Calculated properties

formula & symmetry & case & functional & result \\
\hline
Y2CoAl4Ge2 & I4/mmm & (001) surface, 9.7 Å film & PBEsol+DMFT & electronic specific-heat coefficient γ 19.773 mJ/(mol K²) \\
AgCa6Zn2 & Immm & - & r²SCAN & distance to the convex hull 39 meV atom⁻¹; E_coh 2.19 eV/atom; DOS at E_F 0.78 per eV per atom; bare linear specific-heat coefficient γ_b 16.47 mJ/(mol K²); volumetric mass density 2.84 g/cm³ \\
IrIn5 & I4/mcm & - & r²SCAN & distance to the convex hull 12 meV atom⁻¹; E_coh 3.37 eV/atom; DOS at E_F 0.39 per eV per atom; bare linear specific-heat coefficient γ_b 5.52 mJ/(mol K²); volumetric mass density 9.37 g/cm³; ΔE_f with SOC -0.177 eV/atom \\
MgLaNi2Ga2 & P-3m1 & +2.4% biaxial strain in the (0001) plane, other dimensions held & PBEsol+DMFT & electronic specific-heat coefficient γ 9.402 mJ/(mol K²) \\